Task: estimate the DFT (r2SCAN) result for antiperovskite Fe₃PtN.
Answer: volume of the conventional unit cell 56.90 Å³, number of atoms in the cell 5 and volume per atom 11.38 Å³

Task: estimate the vdW-DF2 result for Ba2 Ga1 Si1 [Amm2, no. 38].
Answer: volume of the conventional unit cell 291.4 Å³ and number of formula units Z 2

Task: estimate the DFT (PBEsol) result for N7 Nb5 [Immm, no. 71].
Answer: cell volume V (24 atoms) 277.2 Å³

Q: What does hybrid DFT (HSE06) give for Hg3Bi3Te5Se [Cm] (remark: doubtful: the cells may differ in a second way, such as a distortion that only some of them made, so their differences needn't come from the stated change)?
A: The unit-cell volume (Z = 2) is 762.2 Å³ and the volume per atom is 31.76 Å³.

Task: estimate the DFT (PBE) result for Cs2 Nb1 O6 Ta1 [Pmm2, no. 25].
Answer: unit-cell volume (10 atoms) 186.2 Å³ and volume per atom 18.62 Å³

Task: estimate the r²SCAN+U result for Na1 Ni3 O6 [C2/m, no. 12].
Answer: unit cell volume 229.6 Å³, number of formula units Z 2 and volume per atom 11.48 Å³

Q: What does hybrid DFT (HSE06) give for Co3N [P6322] (remark: doubtful)?
A: The cell volume is 89.17 Å³ and the number of formula units Z is 2.

Q: What does DFT (r2SCAN) give for Au3 Sb2 [R3̄m, no. 166]?
A: The conventional cell volume (hexagonal axes, 15 atoms) is 336.4 Å³ and the volume per atom is 22.43 Å³.